DFT results

Within r2SCAN, Zr2Co2Ge2C in No. 12 is found to have an elastic constant C44 of 129 GPa, an elastic constant C55 of 78.2 GPa, an elastic constant C66 of 85.4 GPa, an elastic constant C15 of 15.3 GPa, an elastic constant C25 of 5.6 GPa and an elastic constant C35 of -15.4 GPa.